Calculated properties

CsSbTe2 (space group #14); r2SCAN+rVV10; mean atomic volume: 41.3 A^3/atom
NdY2In3Se6 (space group C2/m); r2SCAN+rVV10 (remark: 4f levels left out); energy above hull (E_hull): 59 meV per atom; mass density: 5.51 g cm⁻³
Cs3Ba2NpSe6 (space group #12); r2SCAN+rVV10; ΔEf: -1.77 eV/atom
PbCd3Se2S2 (space group #5), under +1.5% shear between [001] and [010]; PBEsol (remark: without LO-TO splitting); ω_max(Γ): 285 1/cm